DFT results

When MnK4O3I2 (C2/m) is calculated with r²SCAN+rVV10, the cell volume is 1238 Å³ and the number of formula units Z is 4. When the iridium thallium aluminum boride Ir4Tl4AlB (C2/m) is calculated with BEEF-vdW, the volume of the conventional unit cell is 374.8 Å³ and the number of atoms in the cell is 20. We ran r²SCAN on LaSe2F (Imma) and found that its volume of the conventional unit cell is 367.7 Å³ and its number of atoms in the cell is 16. When the Mg-Pd-Al compound MgPd5Al4 (P4/mmm) is calculated with r²SCAN-L, the volume of the conventional unit cell (10 atoms) is 146.8 Å³. We ran PBE on MnFeNi (I4mm) (remark: not the ground state) and found that its cell volume is 66.60 Å³ and its number of atoms in the cell is 6. When the Hf-Ti-Mo-Pt compound HfTi3Mo2Pt2 (I4mm) is calculated with vdW-DF2, the conventional cell volume (16 atoms) is 280.6 Å³. When the titanium tungsten nitride TiW5N6 (P-31m) is calculated with r²SCAN, the unit cell volume is 119.4 Å³ and the number of atoms in the cell is 12. When Ca2CuCl5 (P-1) is calculated with r²SCAN+rVV10, the cell volume V (Z = 2) is 399.8 Å³. We ran r²SCAN on the cesium niobium molybdenum oxide CsNbMoO6 (Cc) and found that its unit cell volume (36 atoms) is 572.4 Å³. We ran r²SCAN on the Y-Rh compound Y2Rh (I4/mcm) and found that its unit cell volume is 295.7 Å³ and its number of formula units Z is 4. When Lu3TaO7 (Pnma) is calculated with r²SCANh, the cell volume (44 atoms) is 557.0 Å³. When AuSbTe3 (P2_1/m) is calculated with r²SCAN+rVV10, the volume of the conventional unit cell (Z = 2) is 278.6 Å³ and the volume per atom is 27.86 Å³.